DFT results

Formula; Space group; System; measured; Functional; Remark; Result
Y3AlS6; Cmc2_1, No. 36; -; -; r²SCAN; -; "EFG V_zz (Al) -0.88 ×10²¹ V/m²; electric field gradient asymmetry η at the aluminum nucleus 0.81; abs(C_Q) for Al 3.10 MHz; highest nuclear quadrupole resonance frequency of aluminum 0.847 MHz"
InGaAl3Sb5; R3m, No. 160; R3m-type order, 21% pairs of dissimilar atoms; -; sX-LDA; doubtful: it includes the strain energy of another functional's geometry; energy measured from that of the R3m ordering with an unlike-pair fraction of 14% 0.241 meV atom⁻¹
AlVO3; P-1; -; -; r2SCAN+U; -; "convex hull distance ΔE_hull 24 meV atom⁻¹; ρ_calc 4.48 g/cc"
Ca2Sb2S5; P2_1/c, No. 14; point defect Pr(Ca), at (0.33, 0.23, 0.17) on a 4e lattice site; -; r2SCAN+rVV10 with HSE06 band edges; further charges may be stable; "0–0 transition energy for hole capture starting from charge state 0 1.83 eV; Franck–Condon shift for hole capture at charge 0 0.99 eV; ⟨ħω⟩ (h⁺ capture, initial q = 0) 18 meV; lower bound on the HR factor for hole capture at charge 0 56.5; crossing-point barrier for nonradiative multiphonon hole capture by the center in charge state 0 0.17 eV; peak emission energy E_em for hole capture at charge 0 (if radiative) 0.83 eV"
GaN(10-10)/NbAl3 interface; -; -; -; r²SCAN; -; interface energy per unit area 1.19 J/m2
Zr3Rh4Ge4; Immm, No. 71; -; -; r²SCAN; -; "real part of the relative permittivity at 633 nm 6.2; imaginary part of the dielectric function at 633 nm 24"
Sc4O3N; Pm-3m, No. 221; -; -; r²SCAN; -; "mean atoms-in-molecules (AIM) basin volume for Sc 9.3 Å^3; mean atoms-in-molecules (AIM) basin volume for O 12.2 Å^3; mean atoms-in-molecules (AIM) basin volume for N 14.4 Å^3"
(110) MgZn3Se4 surface; I-42m, No. 121; terminated by MgZnSe2 over Zn2Se2, from the bulk band edges; -; r²SCAN; -; valence band maximum below the vacuum level 5.98 eV
chalcopyrite ZnSnP2; I-42d; electrons; -; HSE06 + SOC; -; "600 K Seebeck coefficient when doped to 1e+18 carriers per cubic centimeter -408 μV/K; 600 K Seebeck coefficient when doped to 1e+19 carriers per cubic centimeter -260 μV/K; 600 K Seebeck coefficient when doped to 1e+20 carriers per cubic centimeter -194 μV/K; 600 K Seebeck coefficient when doped to 1e+21 carriers per cubic centimeter -99 μV/K"
In4P3Bi; P-43m, No. 215; -; -; PBEsol; -; "lowest Γ-point phonon frequency excluding acoustic modes (imaginary reported as negative) 44.84 cm⁻¹; mean κ_lat (T = 300 K) 7.740 W/m·K; lattice thermal conductivity (κ_xx + κ_yy + κ_zz)/3 at 300 K with one isotope per element 7.755 W/m·K"
BaSrAu2; Amm2, No. 38; -; -; r²SCAN; -; "modulus of elasticity in shear 15.9 GPa; Young's modulus 41.9 GPa; Poisson coefficient 0.31; ρ_calc 8.12 g/cc; bulk modulus of elasticity 37.4 GPa; universal anisotropy index A^U 0.24"
Nb3Ru5Ni4; Pmmm; -3% biaxial strain in the (100) plane; -; r²SCAN; -; "d_max from Nb to its first coordination shell 2.700 Å; relative change in the (100) interplanar spacing 3.128 %"
antifluorite Ir2P; -; -; -; PBEsol; -; magnetic moment 0.00 μB per atom
CaRh3Sn2; P6/mmm, No. 191; -; -; PET-MAD-S 1.6 (machine-learned potential); -; ΔH_f -0.57 eV atom⁻¹
La2RhPt3Ga4; P-4m2, No. 115; -; -; r²SCAN; metallic, and in good metals electrons carry most of the heat; "Pugh's ductility index (B/G) 3.89; longitudinal speed of sound 4.03 km/s; S-wave velocity V_S 1.77 km/s; average elastic wave velocity v_m 1.99 km/s; Debye characteristic temperature 221 K; minimum phonon thermal conductivity 0.59 W/m·K"
KAgBr4; C2/c, No. 15; -; -; r2SCAN+rVV10 shifted to the HSE06 gap; -; "theoretical onset energy in excess of the band gap E_g 0.02 eV; photon energy at which the direct absorption coefficient reaches 10 μm⁻¹ 1.50 eV; direct-transition absorption coefficient α(589 nm) 41 per μm; ideal solar cell efficiency η (thickness L = 0.5 μm, direct absorption) 32.5 %"
IrCu7; Fm-3m, No. 225; -; -; r²SCAN; -; "modulus of elasticity in shear 61.6 GPa; Young's modulus 166 GPa; Poisson coefficient 0.35; ρ_calc 11.1 g/cc; bulk modulus of elasticity 187 GPa; universal anisotropy index A^U 1.9"
BeAg2TiSe4; I-42m, No. 121; -; -; r2SCAN+D3(BJ); doubtful; "average electronic part of the relative permittivity 8.502; mean long-wavelength refractive index 2.916"
Cs2PtCl6(100) [Fm-3m]/Ca2ZnN2(001) [I4/mmm] stack; -; -; -; r2SCAN+rVV10; -; "work of interfacial separation 0.32 J/m2; shortest nearest-neighbor distance across the interface 2.97 Å; interfacial dipole 1.56 eV"
Mg3AuIn; Pm-3m, No. 221; -; -; r²SCAN; -; Fermi-level DOS including spin-orbit effects 0.28 per eV per atom
Ag3P11; Cm, No. 8; -; density = 3.88 g/cm³ (monoclinic, X-ray density, X-ray diffraction); r²SCAN; -; "convex hull distance ΔE_hull 0.0 meV atom⁻¹; cohesive energy 3.33 eV atom⁻¹; ρ_calc 3.84 g/cc"
TiNb4; C2/m; -1.6% uniaxial strain along [100]; -; r²SCAN; -; theoretical energy gap 0.00 eV
(10-1) In2HfS3 surface; P2_1/m, No. 11; -; -; r2SCAN+rVV10; -; valence band maximum below the vacuum level 4.87 eV
(021) Pt5Sb3 surface; Pbam, No. 55; -; -; r²SCAN; -; γ_surf 0.42 J/m2
BiMgVO5; P2_1/c, No. 14; point defect Pb(Bi), at the defect's most favorable μ limit; -; r2SCAN with HSE06 band edges; -; "formation energy at the VBM for charge state 0 1.22 eV; formation energy at the VBM for charge state -1 2.62 eV"
Zr3Te2Se; R32, No. 155; -; -; r²SCAN; -; volume 22.9 Å^3/atom
LaLuNi6Cu4; P6/mmm; -; -; PBEsol; -; bulk elastic modulus 151 GPa
Ag2Ga8Al; C2/m, No. 12; -; -; r²SCAN; -; "4d orbital population per Ag atom (occupied states) 9.7; normalized first moment of the occupied Ag 4d projected density of states about E_F -5.62 eV; 4s orbital population per Ga atom (occupied states) 1.1; normalized first moment of the occupied Ga 4s projected density of states about E_F -5.97 eV; 4p orbital population per Ga atom (occupied states) 2.0; normalized first moment of the occupied Ga 4p projected density of states about E_F -3.83 eV"
Zn2In2Se5; R3m; -; -; r2SCAN+rVV10; -; volume 25.1 Å^3/atom
Fe4NiAl5; Pmmm, No. 47; -; -; r²SCAN; -; "C44 144 GPa; C55 114 GPa; C66 109 GPa"
Li3Cr2TiO6; P-1; -; -; r²SCAN; -; T_CW -240 K
CaIr2Al4; Pnma; -; -; r²SCAN; -; ΔH_f -0.73 eV atom⁻¹